DFT results

Compound & Symmetry & Case & Functional & Remark & Result \\
\hline
P-3m1 PtSe2(0001) on P-1 Mg2V2O7(001) & - & - & r2SCAN+rVV10 with HSE06 band edges & this method failed a lab check: a barrier's change between two metals on one substrate & n-type barrier height 0.83 eV; p-type barrier height 3.40 eV \\
CdCaCs2Cl6 & Fm-3m & - & r2SCAN+rVV10 & - & formation energy -2.3 eV atom⁻¹ \\
Fm-3m MgSe(100) on C2/m AlNbO4(001) & - & - & r2SCAN+rVV10 & - & work of separation per unit area 0.381 J m⁻²; closest atomic contact across the interface 2.33 Å; interface dipole (ID) 0.864 eV \\
Bi2Ni2CeLa & P-4m2 & - & GGA-PBEsol & - & magnetic moment 0.1 μ_B/atom \\
CoFe3 & R-3m & - & r²SCAN & - & average volume per atom 11 A^3/atom \\
Fe interstitial at the graded Si(110)/SiO2 interface & - & 1.59×10¹⁴ cm⁻² & HSE & an idealized interface; this method failed its lab check & energy of segregation from the silicon interior to the interface 0.01 eV; electron potential energy step due to the dopant, SiO2 side minus Si side 0.01 eV \\
Rb2YPuO6 & Fm-3m & at 300 K & r²SCAN & - & frequency below which phonons contribute 50% of κL in 100 nm grains 86 cm⁻¹; frequency below which phonons contribute 90% of κL in 100 nm grains 315 cm⁻¹ \\
ZnNiNb & Pmma & - & r²SCAN & - & Bader partial charge averaged over Nb sites 0.94 e; Bader partial charge averaged over Ni sites -0.66 e; Bader partial charge averaged over Zn sites -0.28 e \\